DFT results

| formula | space group | method | result |
|---|---|---|---|
| Au4Ga3 intermetallic | I4/mmm, No. 139 | r²SCAN | mean Bader basin volume (Au) 20.4 Å³; mean Bader basin volume (Ga) 13.3 Å³ |
| Gd2OS2 | P21/c | r²SCAN | mean Bader basin volume (Gd) 15.9 Å³; mean Bader basin volume (O) 13.0 Å³; mean Bader basin volume (S) 27.6 Å³ |
| alpha-Al2O3 | - | r²SCAN | mean Bader basin volume (Al) 3.2 Å³; mean Bader basin volume (O) 12.0 Å³ |
| Ca2Ag2Sn | C2/c | r²SCAN | mean Bader basin volume (Ca) 15.2 Å³; mean Bader basin volume (Ag) 28.1 Å³; mean Bader basin volume (Sn) 37.0 Å³ |
| CeOs4B4 (cerium osmium boride) | P4_2/n, No. 86 | r²SCAN | mean Bader basin volume (Ce) 18.6 Å³; mean Bader basin volume (Os) 16.1 Å³; mean Bader basin volume (B) 7.7 Å³ |
| TiCrGaC (titanium chromium gallium carbide) | P6_3mc, No. 186 | r²SCAN | mean Bader basin volume (Ti) 9.4 Å³; mean Bader basin volume (Cr) 10.0 Å³; mean Bader basin volume (Ga) 19.2 Å³; mean Bader basin volume (C) 11.2 Å³ |
| WSiO5 | C2/c | r²SCAN | mean Bader basin volume (W) 8.5 Å³; mean Bader basin volume (Si) 2.8 Å³; mean Bader basin volume (O) 15.4 Å³ |
| TiCoRhCu intermetallic | Pmmm, No. 47 | r²SCAN | mean Bader basin volume (Ti) 9.1 Å³; mean Bader basin volume (Co) 12.6 Å³; mean Bader basin volume (Rh) 16.9 Å³; mean Bader basin volume (Cu) 12.2 Å³ |
| La5Ge2Sb2 | Cmce | r2SCAN+rVV10 | mean Bader basin volume (La) 25.2 Å³; mean Bader basin volume (Ge) 33.4 Å³; mean Bader basin volume (Sb) 43.6 Å³ |
| La2Zr3Ge4 (lanthanum zirconium germanide) | P2_1/c, No. 14 | r²SCAN | mean Bader basin volume (La) 22.7 Å³; mean Bader basin volume (Zr) 17.1 Å³; mean Bader basin volume (Ge) 26.6 Å³ |
| Pd7Sn intermetallic | Fm-3m, No. 225 | r²SCAN | mean Bader basin volume (Pd) 15.5 Å³; mean Bader basin volume (Sn) 15.1 Å³ |
| F1 I1 N2 Sr4 | R-3m, No. 166 | r²SCAN | mean Bader basin volume (Sr) 19.2 Å³; mean Bader basin volume (N) 22.8 Å³; mean Bader basin volume (I) 42.4 Å³; mean Bader basin volume (F) 17.4 Å³ |
| W3MnIr4 intermetallic | I4/mmm, No. 139 | r²SCAN | mean Bader basin volume (W) 13.1 Å³; mean Bader basin volume (Mn) 9.7 Å³; mean Bader basin volume (Ir) 16.9 Å³ |
| As4 S3 Y8 | C2/m, No. 12 | r²SCAN | mean Bader basin volume (Y) 18.3 Å³; mean Bader basin volume (As) 32.9 Å³; mean Bader basin volume (S) 28.7 Å³ |
| ScTiAu6 | Pmm2 | r²SCAN | mean Bader basin volume (Sc) 10.1 Å³; mean Bader basin volume (Ti) 10.2 Å³; mean Bader basin volume (Au) 19.8 Å³ |
| Th2CoB10 (thorium cobalt boride) | Pbam, No. 55 | r²SCAN | mean Bader basin volume (Th) 19.1 Å³; mean Bader basin volume (Co) 10.7 Å³; mean Bader basin volume (B) 8.3 Å³ |
| YNiIrGe2 (yttrium nickel iridium germanide) | P4/nmm, No. 129 | r²SCAN | mean Bader basin volume (Y) 14.9 Å³; mean Bader basin volume (Ni) 14.8 Å³; mean Bader basin volume (Ir) 20.4 Å³; mean Bader basin volume (Ge) 16.2 Å³ |
| Ge5 P1 Y8 | I-4, No. 82 | r²SCAN | mean Bader basin volume (Y) 17.0 Å³; mean Bader basin volume (Ge) 34.4 Å³; mean Bader basin volume (P) 31.9 Å³ |
| PbIn2S4 | Pnma | r²SCAN | mean Bader basin volume (Pb) 23.4 Å³; mean Bader basin volume (In) 15.3 Å³; mean Bader basin volume (S) 26.0 Å³ |
| La2Rh12Sb7 | P-3 | r²SCAN | mean Bader basin volume (La) 21.1 Å³; mean Bader basin volume (Rh) 18.4 Å³; mean Bader basin volume (Sb) 18.4 Å³ |
| ThCo9Si2 (thorium cobalt silicide) | I4_1/amd, No. 141 | r²SCAN | mean Bader basin volume (Th) 19.9 Å³; mean Bader basin volume (Co) 11.9 Å³; mean Bader basin volume (Si) 11.6 Å³ |
| Ti3O5(SeO3) | P1 | r²SCAN | mean Bader basin volume (Ti) 7.5 Å³; mean Bader basin volume (Se) 14.1 Å³; mean Bader basin volume (O) 14.8 Å³ |
| Ca2Ni3O8 (calcium nickel oxide) | C2/m, No. 12 | r2SCAN+U | mean Bader basin volume (Ca) 12.0 Å³; mean Bader basin volume (Ni) 6.8 Å³; mean Bader basin volume (O) 12.4 Å³ |
| Y3Pt2Si4 (yttrium platinum silicide) | C2/m, No. 12 | r²SCAN | mean Bader basin volume (Y) 15.1 Å³; mean Bader basin volume (Pt) 28.2 Å³; mean Bader basin volume (Si) 18.9 Å³ |